First-principles data

- hexagonal barium titanium sulfide [P6_3/mmc]: r2SCAN+rVV10 asymmetry parameter of the electric field gradient at the titanium site 0.00, ⁴⁹Ti quadrupole coupling constant 13.61 MHz